Simulation summary

monoclinic Sr2Ca3LaCu2Zn4Si6 (space group C2/m) / DFT-r2SCAN / cell volume: 781.6 Å³ / number of atoms in the cell: 36
rhombohedral ordered PbS0.2Se0.2Te0.6 (space group R3m) / DFT (LDA) / volume of the unit cell (hexagonal axes): 882.0 Å³ / number of atoms in the cell: 30 / volume per atom: 29.40 Å³
CoScN (space group P4/nmm) / DFT-r2SCAN / cell volume: 70.08 Å³ / number of formula units Z: 2
In8GeSiO16 (space group P-1) / MACE-MPA-0+D3(BJ) (machine-learned potential) / unit cell volume: 347.8 Å³ / number of atoms in the cell: 26
monoclinic Ag3Al5 (space group Cm) / EAM (force field) / volume of the unit cell: 266.7 Å³ / number of formula units Z: 2
orthorhombic Ca4Sb3 (space group Pbam) / r2SCAN+rVV10 / conventional cell volume: 1704 Å³ / number of formula units Z: 8
Sc8In (space group I4/mmm) / DFT (LDA) / unit cell volume: 400.8 Å³ / number of atoms in the cell: 18
monoclinic Cs2Na3Br5 (space group C2/m) / DFT-PBEsol / volume of the unit cell: 681.7 Å³ / number of formula units Z: 2 / volume per atom: 34.09 Å³
triclinic C36H30Te6 (space group P-1) / rVV10 / cell volume V: 876.1 Å³ / number of atoms in the cell: 72 / volume per atom: 12.17 Å³
Mg3As2 (space group C2/m) / SOGGA11 / unit cell volume (30 atoms): 669.8 Å³
triclinic AgSnF6 (space group P-1) / DFT-r2SCAN / cell volume V (Z = 1): 116.2 Å³
hexagonal BaTaNbO6 (space group P-6c2) / DFT-r2SCAN / unit cell volume: 281.2 Å³ / number of formula units Z: 2 / volume per atom: 15.62 Å³
hexagonal ZrTiS4 (space group P-6m2) / PBE+D3(BJ) / unit cell volume: 119.7 Å³ / number of formula units Z: 1
Mg2Hg2ZnSe5 (space group Imm2) / PET-MAD-S 1.6 (machine-learned potential) / unit cell volume: 537.6 Å³ / number of atoms in the cell: 20
Mg2ZnO3 (space group P4/nmm) / DFT-PBEsol / conventional cell volume (Z = 2): 113.8 Å³
NbPtCu2Ni2 (space group Imm2) / SevenNet-0 (machine-learned potential) / conventional cell volume (Z = 2): 153.8 Å³ / volume per atom: 12.81 Å³
monoclinic CsRb2NbSe3Te (space group Cm) / DFT-PBEsol / unit cell volume (16 atoms): 608.6 Å³
PtSbP (space group P21/c) / DFT-r2SCAN / volume of the unit cell (12 atoms): 237.1 Å³ / volume per atom: 19.76 Å³
tetragonal MgHf3Ru2 (space group P4/mmm) / DFT-r2SCAN / unit cell volume: 108.7 Å³ / number of atoms in the cell: 6
Na2O2 (space group Immm) / DFT-PBE / unit cell volume: 109.1 Å³ / number of atoms in the cell: 8
tetragonal ordered Cd0.4Zn0.6Te (space group I-4m2) / DFT (LDA) / volume of the conventional unit cell (20 atoms): 594.6 Å³ / volume per atom: 29.73 Å³
rhombohedral Ga3N2Sb (space group R3) / DFT-r2SCAN / cell volume (hexagonal axes, Z = 6): 636.1 Å³
tetragonal potassium pentafluoroaluminate (K2AlF5) (space group P4/mmm) / MS0 / volume of the conventional unit cell (8 atoms): 130.4 Å³
Sr2OsH6 (space group Fm-3m) / DFT-r2SCAN / unit cell volume (36 atoms): 442.1 Å³ / volume per atom: 12.28 Å³